Calculated properties

DFT-r2SCAN predicts that CaPt₂Ga₂ (I4/mmm) has an energy above hull (E_hull) of 66 meV atom⁻¹, a cohesion energy of 4.71 eV/atom, a DOS(EF) of 0.33 per eV per atom, an unrenormalized Sommerfeld coefficient γ0 of 3.90 mJ/(mol K²), a D_calc of 10.3 g/cm^3 and an E_form (SOC) of -0.869 eV/atom. DFT-r2SCAN predicts that Ba₄HfNb₉O₁₈ (P4/mmm) has an energy above hull (E_hull) of 1 meV atom⁻¹, a cohesion energy of 6.76 eV/atom, a DOS(EF) of 0.14 per eV per atom, an unrenormalized Sommerfeld coefficient γ0 of 10.9 mJ/(mol K²), a D_calc of 7.13 g/cm^3 and an E_form (SOC) of -2.896 eV/atom.